Simulation summary

Q: What does DFT-r2SCAN give for RuSi in No. 71?
A: The Tc (μ* = 0.10) is 0.14 K and the Tc (μ* = 0.16) is 0.00 K.

Task: estimate the DFT-r2SCAN result for thiospinel NiFe2S4.
Answer: 3d-projected local density of states at the Fermi level per eV per nickel atom 0.55, 3d-projected local density of states at the Fermi level per eV per iron atom 0.58 and 3p-projected local density of states at the Fermi level per eV per sulfur atom 0.21